Simulation summary

## Zn2Hg2S3Se (space group Pmm2)
DFT (PBE) results
unit cell volume: 193.7 Å³
number of atoms in the cell: 8

## orthorhombic Y₂B₃C₂ (space group Cmmm, No. 65)
r2SCAN meta-GGA results
unit cell volume (Z = 2): 169.4 Å³